PBE+D3 run on α-MgH₂ finished: volume of the unit cell = 58.74 Å³, number of formula units Z = 2
LDA run on ZrPtSSe3 [Cm] finished: volume of the unit cell (12 atoms) = 251.6 Å³, volume per atom = 20.97 Å³